Computed values

## Al2Si2O7(001) slab (space group C2/c, No. 15), top layer Al, then 2 O
DFT (r2SCAN) results
outer atoms move out from slab middle (Al): -0.65 Å

## MgPtAl(101) slab (space group Pnma, No. 62), top layer MgPt, then Mg
DFT (r2SCAN) results
outer atoms move out from slab middle (Pt): -0.11 Å
outer atoms move out from slab middle (Mg): -0.07 Å

## SrCuTeF (space group P4/nmm), (102) surface, ending in CuF over Te
DFT (r2SCAN) results
outer atoms move out from slab middle (Cu): -0.72 Å
outer atoms move out from slab middle (F): -0.11 Å

## thortveitite-type Mn2P2O7(11-1) slab (space group C2/m, No. 12), top layer a half layer of O, then O and Mn
r2SCAN+U results
outer atoms move out from slab middle (O): -0.18 Å

## PrMoO4Br (space group P-1), (001) surface, ending in Br over O
DFT (r2SCAN) results
outer atoms move out from slab middle (Br): -0.23 Å

## Hg5Te4Se(11-20) slab (space group R3m, No. 160), top layer Hg5Te4Se, then Hg5Te4Se
r2SCAN+rVV10 results
outer atoms move out from slab middle (Te): 0.30 Å
outer atoms move out from slab middle (Se): -0.09 Å

## C15 ZrZn2(100) slab, top layer a half layer of Zn, then Zr
DFT (r2SCAN) results
outer atoms move out from slab middle (Zn): -0.14 Å

## C14H28CoN2O12(100) slab (space group P-1, No. 2), top layer H, then C
r2SCAN+U+rVV10 results
outer atoms move out from slab middle (H): 0.06 Å

## CdGeAsP(010) slab (space group Cc, No. 9), top layer P, then Ge
DFT (r2SCAN) results
outer atoms move out from slab middle (P): 0.30 Å

## EuAsO4 (space group I41/amd), (100) surface, ending in O over EuAsO2
DFT (r2SCAN) results
outer atoms move out from slab middle (O): -0.02 Å

## Sc2MoO6(101) slab (space group P42/mnm, No. 136), top layer ScO, then O
DFT (r2SCAN) results
outer atoms move out from slab middle (Sc): -0.79 Å
outer atoms move out from slab middle (O): -0.10 Å

## FeIr3 (space group I4/mmm), (112) surface, ending in FeIr3 over FeIr3
DFT (r2SCAN) results
outer atoms move out from slab middle (Ir): -0.06 Å
outer atoms move out from slab middle (Fe): 0.00 Å

## Mg5Te4Se(11-20) slab (space group P3m1, No. 156), top layer Mg5Te4Se, then Mg5Te4Se
r2SCAN+rVV10 results
outer atoms move out from slab middle (Se): -0.37 Å

## LaZn2Al2 (space group I4/mmm), (001) surface, ending in half a plane of La over Zn
DFT (r2SCAN) results
outer atoms move out from slab middle (La): -0.29 Å

## Y3MgAgAu2Ga2(010) slab (space group Amm2, No. 38), top layer a half layer of YMgAg, then Ga
DFT (r2SCAN) results
outer atoms move out from slab middle (Mg): 0.03 Å
outer atoms move out from slab middle (Ag): -0.31 Å
outer atoms move out from slab middle (Y): -0.36 Å

## SmCoSi2(001) slab (space group Cmcm, No. 63), top layer SmCoSi2, then SmCoSi2
DFT (r2SCAN) results
outer atoms move out from slab middle (Sm): -0.06 Å
outer atoms move out from slab middle (Co): 0.01 Å
outer atoms move out from slab middle (Si): -0.03 Å

## Ho3GaS6(110) slab (space group Cmc21, No. 36), top layer S, then Ho
DFT (r2SCAN) results
outer atoms move out from slab middle (S): -0.04 Å

## TiTaO4 (space group Cmmm), (100) surface, ending in O over TiTaO2
DFT (r2SCAN) results
outer atoms move out from slab middle (O): 0.06 Å

## 8H-SiC(10-10) slab (space group P63mc, No. 186), top layer SiC (out of Si3C3), then Si2C2 (out of Si3C3) and Si2C2
DFT (r2SCAN) results
outer atoms move out from slab middle (Si): -0.19 Å
outer atoms move out from slab middle (C): -0.15 Å

## C2H8Cl2CuN4 (space group C2/c), (100) surface, ending in CuNCl over N
r2SCAN+rVV10 results
outer atoms move out from slab middle (N): 0.34 Å
outer atoms move out from slab middle (Cl): 0.32 Å
outer atoms move out from slab middle (Cu): -0.08 Å

## TiAu4(101) slab (space group I4/m, No. 87), top layer a half layer of Ti, then Au
DFT (r2SCAN) results
outer atoms move out from slab middle (Ti): -0.43 Å

## MnB4(001) slab (space group Immm, No. 71), top layer 2 B, then Mn
DFT (r2SCAN) results
outer atoms move out from slab middle (B): -0.01 Å

## MgHgS2(001) slab (space group P-4m2, No. 115), top layer a half layer of Hg, then S
DFT (r2SCAN) results
outer atoms move out from slab middle (Hg): -1.23 Å

## Zn2P2Se6(10-11) slab (space group R-3, No. 148), top layer Se, then Zn
r2SCAN+rVV10 results
outer atoms move out from slab middle (Se): 0.07 Å

## MgGe2O5 (space group C2/c), (110) surface, ending in O over MgGeO
DFT (r2SCAN) results
outer atoms move out from slab middle (O): 0.43 Å

## SrZnSi (space group P63/mmc), (10-12) surface, ending in ZnSi over 2 Sr
DFT (r2SCAN) results
outer atoms move out from slab middle (Si): -0.17 Å
outer atoms move out from slab middle (Zn): -0.22 Å

## SrTiO3(001) slab (space group P21/m, No. 11), top layer O, then Sr
DFT (r2SCAN) results
outer atoms move out from slab middle (O): -0.10 Å

## Pr2Ni5B4(110) slab (space group C2/m, No. 12), top layer B, then Ni
DFT (r2SCAN) results
outer atoms move out from slab middle (B): -0.42 Å

## Cr2As(001) slab (space group P4/nmm, No. 129), top layer Cr, then As
DFT (r2SCAN) results
outer atoms move out from slab middle (Cr): -0.13 Å

## Mo2N(10-10) slab (space group P63/mmc, No. 194), top layer Mo2N, then Mo2N
DFT (r2SCAN) results
outer atoms move out from slab middle (Mo): -0.15 Å
outer atoms move out from slab middle (N): -0.16 Å

## HfTiP (space group P-62m), (10-10) surface, ending in Hf over P
DFT (r2SCAN) results
outer atoms move out from slab middle (Hf): -0.14 Å

## BaMgBiF(102) slab (space group P4/nmm, No. 129), top layer MgF, then Bi
r2SCAN+rVV10 results
outer atoms move out from slab middle (Mg): -0.15 Å
outer atoms move out from slab middle (F): -0.17 Å